Computed values

Task: estimate the hybrid DFT (HSE06) result for BaDy$_{2}$PdO$_{5}$ (P4/mbm, No. 127).
Answer: volume of the conventional unit cell (18 atoms) 247.1 Å³ and volume per atom 13.73 Å³